{"formula": "V5W4", "sg": "I4/mmm", "xc": "DFT-r2SCAN", "cell volume V (Z = 2) [Å³]": 259.9, "volume per atom [Å³]": 14.44}
{"formula": "Cd3HgMn2Te6", "sg": "P3m1", "xc": "WC", "remark": "not the ground state", "cell volume V [Å³]": 392.7, "number of atoms in the cell": 12}
{"formula": "Cr3GaN", "sg": "Cmcm", "xc": "DFT-PBEsol", "remark": "doubtful", "cell volume V (20 atoms) [Å³]": 216.6}
{"formula": "Cs2LiSbCl6", "sg": "Fm-3m", "xc": "DFT-PBEsol", "cell volume V [Å³]": 1123, "number of atoms in the cell": 40, "volume per atom [Å³]": 28.08}